Simulation summary

According to r²SCAN+rVV10, Cs5Na4Bi [P4/m] (wavelength: 555, thickness: 200) has a redness a* of -7, a yellowness b* of -4, a chroma C* of 8, a share of sunlight that a flat surface absorbs of 62 %, a transmittance of daylight through a film 200 nm thick of 0.00 % and a width of the hyperbolic range of photon energy of 0.00 eV.